Computed values

Compound  Symmetry  Theory  Result
Al2Ni3Si3  Pmmn  r2SCAN  volume of the conventional unit cell 206.2 Å³; number of formula units Z 2
indium monoxide  I4/mmm  LDA  volume of the conventional unit cell (Z = 4) 142.4 Å³
RbK4CuO2S  P4/mmm  PBEsol  volume of the conventional unit cell (9 atoms) 239.5 Å³
In2Al3AuSe8  P-4  PET-OMat-S (machine-learned potential)  volume of the conventional unit cell (14 atoms) 381.3 Å³; volume per atom 27.24 Å³
lithium aluminum disulfide  R3m  PET-OMat-S (machine-learned potential)  volume of the conventional unit cell (hexagonal axes) 241.4 Å³; number of formula units Z 3
ScTiPt2  P-1  r2SCAN  volume of the conventional unit cell (80 atoms) 1366 Å³
ZrLa3O  Pm-3m  r²SCAN+rVV10  volume of the conventional unit cell 129.9 Å³; number of atoms in the cell 5; volume per atom 25.99 Å³
silver metasilicate  P212121  r²SCANh  volume of the conventional unit cell (24 atoms) 321.4 Å³
α-SnO  P4/nmm  vdW-DF-cx  volume of the conventional unit cell (Z = 2) 71.77 Å³
AuRh2Ca8  Cm  r2SCAN  volume of the conventional unit cell 661.1 Å³; number of atoms in the cell 22
KAlGeO4  I-4  LDA  volume of the conventional unit cell (Z = 2) 213.1 Å³
Pt3PdGeSi3  Pm  vdW-DF2  volume of the conventional unit cell 141.1 Å³; number of formula units Z 1
Cu6BrF2I3  P31m  PBEsol  volume of the conventional unit cell 251.7 Å³; number of atoms in the cell 12; volume per atom 20.98 Å³
Al4P2AsSb  Amm2  GFN1-xTB (tight binding)  volume of the conventional unit cell 355.4 Å³; number of atoms in the cell 16; volume per atom 22.21 Å³
PdTiSi  Pnma  r2SCAN  volume of the conventional unit cell (12 atoms) 176.4 Å³
SnTi4S10  C2/m  rev-vdW-DF2  volume of the conventional unit cell 596.2 Å³; number of atoms in the cell 30